* La2Cu2O5 in #2: r2SCAN+U shear modulus 64 GPa, Young's modulus 167 GPa
* C28H28CuN2O8 in #2: r2SCAN+rVV10 shear modulus 4.4 GPa, Young's modulus 11.6 GPa, Poisson ratio 0.31, density 1.58 g/cm³, hydrostatic bulk modulus 7.8 GPa, universal anisotropy index 7.5
* RuRhIn2 in #225: r²SCAN shear modulus 86.9 GPa, Young's modulus 224 GPa, Poisson ratio 0.29, density 11 g/cm³, hydrostatic bulk modulus 178 GPa, universal anisotropy index 0.17
* CdBeSe2 in #8: r²SCAN shear modulus 28.5 GPa, Young's modulus 74.1 GPa, Poisson ratio 0.30, density 5.20 g/cm³, hydrostatic bulk modulus 62.1 GPa, universal anisotropy index 0.60
* YCuGa4 in Cmcm: r²SCAN shear modulus 34.3 GPa, Young's modulus 90.7 GPa, Poisson ratio 0.32, density 6.86 g/cm³, hydrostatic bulk modulus 86.1 GPa, universal anisotropy index 1.0
* Ca4AuIn3 in P4/mmm: r²SCAN shear modulus 22.0 GPa, Young's modulus 56.3 GPa, Poisson ratio 0.28, density 5.40 g/cm³, hydrostatic bulk modulus 41.9 GPa, universal anisotropy index 2.2
* Fe5Co in #123: r²SCAN shear modulus 82.2 GPa, Young's modulus 215 GPa, Poisson ratio 0.31, density 8.09 g/cm³, universal anisotropy index 1.1
* NaGaBr4 in #62: r2SCAN+rVV10 shear modulus 5.3 GPa, Young's modulus 14.0 GPa, Poisson ratio 0.31, density 3.69 g/cm³, hydrostatic bulk modulus 12.2 GPa, universal anisotropy index 1.1
* AuRhS2 in R-3m: r²SCAN shear modulus 36.6 GPa, Young's modulus 99.3 GPa, Poisson ratio 0.36, density 7.96 g/cm³, hydrostatic bulk modulus 107 GPa, universal anisotropy index 1.9
* schafarzikite-type MgSb2O4: r²SCAN shear modulus 24 GPa, Young's modulus 64 GPa
* K4NaI5 in R-3m: r2SCAN+rVV10 shear modulus 7.5 GPa, Young's modulus 19.3 GPa, Poisson ratio 0.28, density 3.31 g/cm³, hydrostatic bulk modulus 14.8 GPa, universal anisotropy index 2.3
* Fe2Ni8Rh in C2/m: r²SCAN shear modulus 97.5 GPa, Young's modulus 254 GPa, Poisson ratio 0.30, density 9.28 g/cm³, hydrostatic bulk modulus 215 GPa, universal anisotropy index 1.1